strained cells' stresses (r2SCAN) predicts that Au₂BaP₄ (space group Fddd) has a longitudinal modulus used as AMSET input of 67 GPa.
DFT (r2SCAN) predicts that Ni₂ScY (space group Amm2) has an electron occupation of the 4d subshell per yttrium atom of 2.3, an occupied Y 4d band center relative to the Fermi level of -2.11 eV, an electron occupation of the 3d subshell per scandium atom of 1.8, an occupied Sc 3d band center relative to the Fermi level of -1.83 eV, an electron occupation of the 3d subshell per nickel atom of 8.9 and an occupied Ni 3d band center relative to the Fermi level of -1.92 eV.